DFT results

* Na₃ReO₅ (#152): r2SCAN electron effective mass in the ab plane 7.6 m_e, electron effective mass along [001] 23 m_e
* Ac2CuO4 (I4/mmm): r2SCAN electron effective mass in the ab plane 1.0 m_e
* CaCrO(AsO₄) (#15): r2SCAN+U CB effective mass me* at 8° from the a* direction 1.4 m_e, electron effective mass along b 1.9 m_e, electron effective mass me* at 8° from c 4.9 m_e
* FrSr₂Ta₃O₁₀ (#123): r2SCAN electron effective mass in the ab plane 0.30 m_e
* K₃HgMn₂Cl₉ (#164): r2SCAN+U+rVV10 electron effective mass in the ab plane 0.36 m_e, electron effective mass along [001] 0.49 m_e
* Mg(HSeO₃)₂·4H₂O (#15): r2SCAN+rVV10 CB effective mass me* at 7° from the a* direction 1.8 m_e, electron effective mass along b 5.1 m_e, electron effective mass me* at 7° from c 21 m_e
* wurtzite boron arsenide: r2SCAN electron effective mass in the ab plane 0.23 m_e, electron effective mass along [001] 1.2 m_e
* C₇H₄OCl₂ (#4): r2SCAN+rVV10 electron effective mass perpendicular to the bc plane 2.1 m_e, electron effective mass along [001] 2.8 m_e, electron effective mass along b 18 m_e